Holes in the valence band of monoclinic thallium silver vanadium oxide TlAgV2O6 [C2/c, no. 15] was studied in r2SCAN+SOC (remark: The holes are so heavy that they may hop rather than move in bands, which the calculation assumes), where its maximum power factor divided by relaxation time at 300 K equals 5.5 ×10¹⁰ W/(m K² s), its maximum power factor divided by relaxation time at 600 K equals 4.8 ×10¹⁰ W/(m K² s) and its maximum power factor divided by relaxation time at 900 K equals 4.3 ×10¹⁰ W/(m K² s).

Holes in the valence band of rhombohedral InCdPSe [R3m, no. 160] was studied in r2SCAN+SOC (remark: The undoped crystal's own electrons and holes change the coefficient by 10 μV/K or more up to 10¹⁸ per cm³ at 900 K, and the second set's often at heavier doping and lower temperature too. Those values hang on the gap, and on giving electrons and holes the same relaxation time. r2SCAN usually makes a gap too narrow. HSE06 gives these bands a gap of 1.29 eV), where its maximum power factor divided by relaxation time at 300 K equals 11 ×10¹⁰ W/(m K² s), its maximum power factor divided by relaxation time at 600 K equals 35 ×10¹⁰ W/(m K² s) and its maximum power factor divided by relaxation time at 900 K equals 64 ×10¹⁰ W/(m K² s).

Holes in Pt2S3 [R-3m] was studied in r2SCAN+SOC (remark: The undoped crystal's own electrons and holes change the coefficient by 10 μV/K or more up to 10²¹ per cm³ at 300 K, up to 10²¹ at 600 K and up to 10²¹ at 900 K, and the second set's often at heavier doping and lower temperature too. Those values hang on the overlap, and on giving electrons and holes the same relaxation time. r2SCAN can close a real gap. HSE06 gives these bands no gap), where its maximum power factor divided by relaxation time at 300 K equals 1.3 ×10¹⁰ W/(m K² s), its maximum power factor divided by relaxation time at 600 K equals 4.8 ×10¹⁰ W/(m K² s) and its maximum power factor divided by relaxation time at 900 K equals 9.8 ×10¹⁰ W/(m K² s).

Within r2SCAN+SOC, conduction-band electrons in monoclinic YLiO2 is found to have a maximum power factor divided by relaxation time at 300 K of 2.9 ×10¹⁰ W/(m K² s), a maximum power factor divided by relaxation time at 600 K of 8.1 ×10¹⁰ W/(m K² s) and a maximum power factor divided by relaxation time at 900 K of 14 ×10¹⁰ W/(m K² s).

Holes in the valence band of monoclinic PdTa2Se2S4 [C2/m, no. 12] was studied in HSE06+SOC, where its maximum power factor divided by relaxation time at 300 K equals 2.8 ×10¹⁰ W/(m K² s), its maximum power factor divided by relaxation time at 600 K equals 6.1 ×10¹⁰ W/(m K² s) and its maximum power factor divided by relaxation time at 900 K equals 6.2 ×10¹⁰ W/(m K² s).

Within HSE06+SOC, holes in the valence band of cubic Li2CdSn intermetallic [F-43m, no. 216] is found to have a maximum power factor divided by relaxation time at 300 K of 6.4 ×10¹⁰ W/(m K² s), a maximum power factor divided by relaxation time at 600 K of 20 ×10¹⁰ W/(m K² s) and a maximum power factor divided by relaxation time at 900 K of 39 ×10¹⁰ W/(m K² s).

Within r2SCAN+SOC, holes in the valence band of orthorhombic barium silver silicide Ba2AgSi3 [Fddd, no. 70] (remark: The undoped crystal's own electrons and holes change the coefficient by 10 μV/K or more up to 10¹⁹ per cm³ at 300 K, up to 10²⁰ at 600 K and up to 10²¹ at 900 K, and the second set's often at heavier doping and lower temperature too. Those values, of which some even have their sign reversed, hang on the gap, and on giving electrons and holes the same relaxation time. r2SCAN usually makes a gap too narrow) is found to have a maximum power factor divided by relaxation time at 300 K of 13 ×10¹⁰ W/(m K² s) and a maximum power factor divided by relaxation time at 600 K of 15 ×10¹⁰ W/(m K² s).

Conduction-band electrons in rhombohedral Mg2TeS [R3m, no. 160] was studied in r2SCAN+SOC, where its maximum power factor divided by relaxation time at 300 K equals 2.1 ×10¹⁰ W/(m K² s), its maximum power factor divided by relaxation time at 600 K equals 8.7 ×10¹⁰ W/(m K² s) and its maximum power factor divided by relaxation time at 900 K equals 22 ×10¹⁰ W/(m K² s).

Within r2SCAN+SOC, holes in BaSn2S3 [P21/m] is found to have a maximum power factor divided by relaxation time at 300 K of 4.4 ×10¹⁰ W/(m K² s), a maximum power factor divided by relaxation time at 600 K of 8.6 ×10¹⁰ W/(m K² s) and a maximum power factor divided by relaxation time at 900 K of 11 ×10¹⁰ W/(m K² s).

Within HSE06+SOC, conduction-band electrons in trigonal AgAsTeO6 [P-31c, no. 163] is found to have a maximum power factor divided by relaxation time at 300 K of 2.6 ×10¹⁰ W/(m K² s), a maximum power factor divided by relaxation time at 600 K of 7.2 ×10¹⁰ W/(m K² s) and a maximum power factor divided by relaxation time at 900 K of 13 ×10¹⁰ W/(m K² s).

Conduction-band electrons in orthorhombic SnLi2TeO6 [Pnn2, no. 34] was studied in HSE06+SOC, where its maximum power factor divided by relaxation time at 300 K equals 2.8 ×10¹⁰ W/(m K² s), its maximum power factor divided by relaxation time at 600 K equals 7.7 ×10¹⁰ W/(m K² s) and its maximum power factor divided by relaxation time at 900 K equals 14 ×10¹⁰ W/(m K² s).

Electrons in wurtzite AlN [P63mc] was studied in r2SCAN+SOC, where its maximum power factor per unit relaxation time (PF/τ) for Seebeck magnitudes ≥ 100 μV/K at 900 K equals 12 ×10¹⁰ W/(m K² s).